Q: What does r²SCAN give for Ni9Ga2Ge in P4/mmm?
A: The ωp is 2.72 eV, the rms band velocity at the Fermi level is 2.41 ×10⁵ m/s, the interconnect figure of merit ρλ is 18.8 ×10⁻¹⁶ Ω m², the minimum plasma frequency is 2.47 eV, the ωp,max is 2.84 eV and the ρ0λ along the best axis is 17.4 ×10⁻¹⁶ Ω m².

Q: What does SevenNet-l3i5 (machine-learned potential) give for ordered LiBa0.5Sr0.5Sb in P-3m1?
A: The wavenumber of the lowest-lying optical phonon at the Brillouin zone centre (negative if imaginary) is 58.52 cm-1.

Q: What does r²SCAN+rVV10 give for Sn3Te2Se in C2/c?
A: The elastic modulus c11 is 87.6 GPa, the elastic modulus c12 is 21.9 GPa, the elastic modulus c13 is 35.6 GPa, the elastic modulus c22 is 84.3 GPa, the elastic modulus c23 is 36.9 GPa and the elastic modulus c33 is 72.8 GPa.

Q: What does r²SCAN give for Li5YO4 in C2/m?
A: The wavenumber of the lowest-lying optical phonon at the Brillouin zone centre (negative if imaginary) is -101.3 cm-1, the mean electronic dielectric constant ε∞ is 3.210 and the long-wavelength index of refraction (isotropic average) is 1.792.

Task: estimate the r²SCAN+rVV10 result for tin(II) selenide (SnSe) in Fmm2.
Answer: average DOS within approximately ±0.2 eV of the Fermi level 0.058 states/eV per atom

Q: What does r²SCAN give for Na2AuAs in Cmcm?
A: The effective mass of holes in the c direction is 0.12 m_e, the mh* along b is 1.3 m_e and the effective mass of holes in the a direction is 4.5 m_e.

Task: estimate the r²SCAN+rVV10 result for Mn2Co3PtNi2 in Cmmm.
Answer: magnetic moment per atom 1.84 μB per atom

Q: What does r²SCAN give for Sr2Ir4Ga3Ge in P-4m2?
A: The reflectivity for light of wavelength 450 nm is 56 %, the reflectivity for light of wavelength 550 nm is 59 %, the reflectivity for light of wavelength 633 nm is 59 % and the reflectivity for light of wavelength 650 nm is 58 %.

Q: What does r²SCAN with HSE06 band edges give for a missing oxygen atom in ordered Mg0.5Cd0.25Zn0.25O in I-42m (growth conditions giving the lowest defect formation energy) (remark: further charges may be stable)?
A: The defect formation energy at mid-gap is 1.54 eV.

Task: estimate the r²SCAN result for amorphous molybdenum-tungsten-boron (52 at.% Mo, 33 at.% W and 15 at.% B) (remark: a learned potential made the glass).
Answer: volumetric mass density 12.7 g/cc

Task: estimate the r²SCAN with spin–orbit coupling result for holes in ZnGa2GeN4 in I-42m.
Answer: thermopower S with 1e+18 carriers/cm³ at 300 K 587 μV K⁻¹, thermopower S with 1e+19 carriers/cm³ at 300 K 394 μV K⁻¹, thermopower S with 1e+20 carriers/cm³ at 300 K 222 μV K⁻¹ and thermopower S with 1e+21 carriers/cm³ at 300 K 91 μV K⁻¹

Task: estimate the HSE result for Ag2ZnAuF6 in P-1.
Answer: theoretical band gap 2.22 eV

Task: estimate the r²SCAN+rVV10 shifted to the HSE06 gap result for C4H6N4O4 in P-1.
Answer: refractive index extrapolated to infinite wavelength 1.78, electronic part of the relative permittivity (εel) 3.16, real refractive index (589 nm) 1.83, Δn (long-wavelength limit) 0.558, birefringence Δn at 589 nm 0.638 and Abbe number Vd 19

Q: What does r²SCAN+rVV10 shifted to the HSE06 gap give for LiSbAt4 in C2/m?
A: The refractive index at 589 nm nearly parallel to a* is 3.58, the refractive index at 9° from [001] at a wavelength of 589 nm is 3.85 and the refractive index n along [010] at λ = 589 nm is 4.26.

Q: What does r²SCAN give for the (112) surface of MgPd5As in P4/mmm (ending in 2 Pd over MgPdAs)?
A: The electron work function is 4.74 eV.

Task: estimate the GGA-PBEsol result for MgZnGa in I4mm.
Answer: wavenumber of the lowest-lying optical phonon at the Brillouin zone centre (negative if imaginary) 125.6 cm-1

Q: What does r²SCAN give for Zr2Ni2Si3 in Cmcm?
A: The NN Ni–Si separation is 2.25 angstrom and the NN Zr–Si separation is 2.72 angstrom.

Task: estimate the r²SCAN+rVV10 result for PtSbTe4 in P2/m.
Answer: Pt 5d PDOS per atom integrated over occupied states 8.8, normalized first moment of the occupied Pt 5d projected density of states about EF -4.14 eV, Sb 5s PDOS per atom integrated over occupied states 1.8, normalized first moment of the occupied Sb 5s projected density of states about EF -9.44 eV, Sb 5p PDOS per atom integrated over occupied states 2.9 and Te 5s PDOS per atom integrated over occupied states 1.9

Q: What does r²SCAN with spin–orbit coupling give for CeMgS3 in P21/m?
A: The valence-band spin splitting is 0.00 meV, the valence-band spin-splitting coefficient α is 0.00 eV Å, the conduction-band spin splitting is 0.00 meV and the spin-splitting parameter α of the conduction band is 0.00 eV Å.

Q: What does r²SCAN give for Ba3Cu2Si4 in C2/m?
A: The NN Cu–Si separation is 2.38 angstrom, the nearest-neighbour Si–Si distance is 2.39 angstrom and the NN Ba–Si separation is 3.44 angstrom.

Q: What does r²SCAN give for MnRu2Rh9 in P-1?
A: The largest local spin moment inside an integration sphere is 3.60 μ_B.

Task: estimate the r²SCAN result for Sc2O2Se in P63/mmc.
Answer: modulus of elasticity in shear 71.7 GPa, Young's modulus of elasticity 183 GPa, negative ratio of transverse to axial strain 0.28, crystal density 4.66 g/cc, incompressibility K 138 GPa and universal anisotropy index A^U 0.10

Q: What does r²SCAN+rVV10 give for SrO(100) on a CuInSe2(103) substrate?
A: The work of separation (WoS) is 0.520 J/m², the minimum interfacial distance is 1.86 angstrom and the interface dipole is -1.78 eV.

Task: estimate the r²SCAN result for Ba2MgC6O6N6 in R-3 (T/K = 600).
Answer: phononic part of the thermal conductivity for heat flow along the crystallographic a axis 2.2 W/(m·K), lattice thermal conductivity along the b axis 2.2 W/(m·K) and lattice part of the thermal conductivity along c 1.5 W/(m·K)

Q: What does r²SCAN give for TaNiIrPt in I-4m2?
A: The Ta 5d PDOS per atom integrated over occupied states is 3.9, the normalized first moment of the occupied Ta 5d projected density of states about EF is -3.47 eV, the Ni 3d PDOS per atom integrated over occupied states is 8.8, the normalized first moment of the occupied Ni 3d projected density of states about EF is -1.64 eV, the Ir 5d PDOS per atom integrated over occupied states is 8.0 and the normalized first moment of the occupied Ir 5d projected density of states about EF is -3.22 eV.

Q: What does r²SCAN give for Ti5N2 in C2/c?
A: The bandwidth of hyperbolic dispersion is 0.00 eV, the C*ab is 2, the lightness in CIE L*a*b* colour space is 76, the CIE a* is -2, the colour coordinate b* is 1 and the smallest eigenvalue of the plasma frequency tensor is 1.87 eV.

Task: estimate the RPA+ on r²SCAN's orbitals result for Na migration by the interstitial mechanism in InP (zinc-blende, charge +1).
Answer: migration energy barrier for 3D percolation 0.90 eV

Q: What does r²SCAN+rVV10 give for BiMnSe2I in C2/m (T/K = 300)?
A: The κph is 0.99 W/(m·K), the κ_lat without phonon-isotope scattering is 0.99 W/(m·K), the lattice thermal conductivity κL for 100 nm grains is 0.81 W/(m·K), the phononic thermal diffusivity is 0.67 mm²/s, the constant-volume heat capacity is 1.47 MJ/(m³ K) and the anharmonic phonon line width in % of frequency (heat-capacity-weighted average) is 4.0.

Q: What does HSE06 with spin–orbit coupling give for holes in Cu3VTeS3 in R3m?
A: The thermopower S with 1e+18 carriers/cm³ at 600 K is 532 μV K⁻¹, the thermopower S with 1e+19 carriers/cm³ at 600 K is 337 μV K⁻¹, the thermopower S with 1e+20 carriers/cm³ at 600 K is 171 μV K⁻¹ and the thermopower S with 1e+21 carriers/cm³ at 600 K is 87 μV K⁻¹.

Q: What does r²SCAN give for bismuth(III) arsenate (BiAsO4) in P2_1/c?
A: The principal EFG component Vzz at the Bi site is -5.90 ×10²¹ V/m², the EFG asymmetry parameter η at the Bi site is 0.69, the magnitude of e²qQ/h at the Bi site is 60.2 MHz, the highest zero-field quadrupole resonance frequency of the Bi nuclei is 9.64 MHz, the principal EFG component Vzz at the As site is -6.22 ×10²¹ V/m² and the EFG asymmetry parameter η at the As site is 0.98.

Q: What does r²SCAN+U+rVV10 give for WOI3 in P42/mnm?
A: The principal EFG component Vzz at the W site is -43.8 ×10²¹ V/m², the EFG asymmetry parameter η at the W site is 0.04, the principal EFG component Vzz at the O site is 0.24 ×10²¹ V/m², the EFG asymmetry parameter η at the O site is 0.64, the magnitude of e²qQ/h at the O site is 0.149 MHz and the highest zero-field quadrupole resonance frequency of the O nuclei is 0.042 MHz.

Task: estimate the r²SCAN result for Li6SeO6 in R-3.
Answer: E(VB) − E(VB−1) 0.01 eV